First-principles data

compound, symmetry, case, method, result
CaIrGa3, #221, (110) surface plane, the study of adsorption in HSE06+D4 (starting from r2SCAN's structures), HSE06+D4 adsorption energy of sulfur -2.311 eV
V4Ga5Al, #83, -, r²SCAN, occupation n_3p per Al atom 2.3; centroid of the occupied Al 3p PDOS (EF = 0) -4.01 eV
ScRhF6, #148, Rh self-interstitial, r2SCAN with HSE06 band edges, "ZPL for capture of a valence-band hole (initial charge state 0) 2.65 eV; lattice relaxation energy for hole capture by the 0 charge state 1.30 eV; ⟨ħω⟩ (h⁺ capture, initial q = 0) 38 meV; ΔEb (classical, nonradiative hole capture, q = 0) 0.35 eV; PL peak position for radiative hole capture by the 0 charge state 1.34 eV; full width at half maximum of the emission band at 300 K for hole capture at charge 0 0.66 eV"
Ta3GeN, #63, "(001) surface plane, Ta termination above N", r²SCAN, electron work function 3.89 eV
AgOF, #2, -, r2SCAN shifted to the HSE06 gap, calculated optical absorption onset relative to Eg 0.32 eV; energy at which direct absorption first reaches 10 per micrometre 2.36 eV; absorption coefficient at 589 nm from direct transitions 1.1 per μm; limiting efficiency of a 0.5-micrometre-thick solar cell based on the direct absorption spectrum 16.9 %
Ga2SiSe, #33, -, r²SCAN, G-modulus 38 GPa; modulus of elasticity 94 GPa
UNp4S10, #87, -, r2SCAN shifted to the HSE06 gap, calculated optical absorption onset relative to Eg 0.03 eV; energy at which direct absorption first reaches 10 per micrometre 2.03 eV; absorption coefficient at 589 nm from direct transitions 20 per μm; limiting efficiency of a 0.5-micrometre-thick solar cell based on the direct absorption spectrum 22.6 %
Sr2RhSi3, #69, -, r²SCAN, distance between the nearest rhodium and silicon atoms 2.33 angstrom; distance between the nearest strontium and silicon atoms 3.31 angstrom
SrScO(AsO4), #15, -, HSE06, calculated direct band gap 4.76 eV; calculated E_gap with SO coupling 4.76 eV
RbLaS2, R-3m, -, r2SCAN+rVV10, occupation n_4p per Rb atom 6.0; occupied Rb 4p band centre relative to the VBM -9.72 eV; occupation n_5d per La atom 1.7; occupation n_4f per La atom 0.2; occupied La 4f band centre relative to the VBM -0.50 eV; occupation n_3p per S atom 4.9
Ca3Pt7Si4, C2/m, -, r²SCAN, G-modulus 60.6 GPa; modulus of elasticity 158 GPa; Poisson's ratio 0.31; ρ 11.2 g/cm3; hydrostatic bulk modulus 136 GPa; elastic anisotropy (universal index) 0.20
KLiSi2O5, #4, -, r²SCAN, one-dimensional rms displacement of K atoms at 0 K 0.067 angstrom; one-dimensional rms displacement of Li atoms at 0 K 0.079 angstrom; one-dimensional rms displacement of Si atoms at 0 K 0.043 angstrom; one-dimensional rms displacement of O atoms at 0 K 0.061 angstrom
TiVC, #62, -, "a learned potential, on slabs that it relaxed and DFT didn't", "mean surface energy γ of the equilibrium morphology (slabs relaxed by ML force field, not by DFT) 3.03 J/m²; area fraction of the dominant facet family in the Wulff shape (MLIP-relaxed slabs, no DFT relaxation) 21 %; Wulff shape flatness (MLIP-relaxed slabs, no DFT relaxation) 1.167; equilibrium crystal shape (ECS) elongation from MLFF-relaxed slabs without DFT relaxation 1.01; Wulff shape sphericity (MLIP-relaxed slabs, no DFT relaxation) 0.96"
orthorhombic BeSiN2, -, r2SCAN-optimized structure, RPA, incompressibility 237 GPa
CrMnFe, #156, -, r²SCAN, cell volume per atom 12.4 Å3/atom
Cs2Al2As2O7, #44, -, r2SCAN shifted to the HSE06 gap, energy at which direct absorption first reaches 1 per micrometre 5.25 eV; calculated optical absorption onset relative to Eg 0.40 eV; energy at which direct absorption first reaches 10 per micrometre 5.61 eV; absorption coefficient at 589 nm from direct transitions 0.00 per μm; limiting efficiency of a 0.5-micrometre-thick solar cell based on the direct absorption spectrum 0.0 %